First-principles data

PET-OMat-S (machine-learned potential) gives CoIr2In3 (space group P-3m1) (remark: without LO-TO splitting) a highest optical phonon frequency at Γ of 178 cm-1.
r2SCAN with HSE06 band edges predicts that Tb on Cu's site in Cu3NbSe2S2 (space group Cmm2) (site 4c at 0.25 0.25 0.48) (remark: further charges may be stable) has a FWHM at 300 K of the luminescence from electron capture by a centre of charge +2 of 0.21 eV.
r2SCAN gives the CaHfPt2 (001) surface (space group P4/mmm) (terminated by a half-occupied layer of Ca, with Pt beneath) an isotropic surface stress f (tensile positive) of 1.3 N/m.
r2SCAN gives Ca6IrAg5 (space group Cmmm) a first-neighbor distance r(Ca–Ir) of 2.99 Å and a first-neighbor distance r(Ca–Ag) of 3.07 Å.
r2SCAN + spin-orbit coupling gives free holes in Cu3VTe3Se (space group R3m) (remark: The undoped crystal's own electrons and holes change the coefficient by 10 μV/K or more up to 10¹⁸ per cm³ at 600 K and up to 10¹⁹ at 900 K, and the second set's often at heavier doping and lower temperature too. Those values hang on the gap, and on giving electrons and holes the same relaxation time. r2SCAN usually makes a gap too narrow. HSE06 gives these bands a gap of 1.03 eV) a maximum power factor per unit relaxation time (PF/τ) at 300 K of 8.5 ×10¹⁰ W/(m K² s), a maximum power factor per unit relaxation time (PF/τ) at 600 K of 23 ×10¹⁰ W/(m K² s) and a maximum power factor per unit relaxation time (PF/τ) at 900 K of 37 ×10¹⁰ W/(m K² s).
r2SCAN gives BaRuV2O8 (space group P-3m1) an enthalpy of formation of -2.39 eV/atom.
r2SCAN gives FeNi5Zn4 (space group P4/mmm) an electric field gradient V_zz at Fe of 1.25 ×10²¹ V/m² and an asymmetry parameter of the electric field gradient at Fe of 0.00.
rMS-RPBEl gives the neutral point defect V_Sc in ScPd5In2 (space group I4/mmm) (32-site supercell) a D(E) averaged from about 0.4 eV below to about 0.4 eV above E_F of 0.419 states/eV per atom.
Experiment gives SrFe2As2 (I4/mmm) an ordered moment of 0.94 μB (for Fe). LAK predicts that SrFe2As2 (space group I4/mmm) has a spin magnetic moment of Fe of 3.12 μ_B.
r2SCAN with HSE06 band edges gives Be vacancy in Zn3BeSe4 (space group I-42m) (in the growth that favours it most) a formation energy ΔE_f with the Fermi level at the center of the bandgap of 0.60 eV.
PBEsol gives AsNiO3 (space group Pnma) (remark: not the ground state) a D(E) averaged from about 0.4 eV below to about 0.4 eV above E_F of 0.371 states/eV per atom, a spin polarisation in the vicinity of the Fermi level of -7.62 % and a maximum atom-resolved spin moment of 0.797 μ_B.
r2SCAN predicts that IrAsSe (space group Pbca) has a number of electrons in occupied 4p states per Se atom of 4.3 and an occupied Se 4p band center relative to the valence band maximum of -4.05 eV.